r2SCAN+rVV10 predicts that Ca<sub>3</sub>MgP in P2<sub>1</sub>/m, monoclinic has an elastic stiffness constant C<sub>44</sub> of 28.0 GPa, an elastic stiffness constant C<sub>55</sub> of 21.4 GPa, an elastic stiffness constant C<sub>66</sub> of 14.8 GPa, an elastic stiffness constant C<sub>15</sub> of 2.0 GPa, an elastic stiffness constant C<sub>25</sub> of -0.8 GPa and an elastic stiffness constant C<sub>35</sub> of -0.5 GPa.
r2SCAN with HSE06 band edges gives interstitial H in IrF3 in R-3c (in the growth that favours it most) a formation energy with the Fermi level at midgap of 2.75 eV.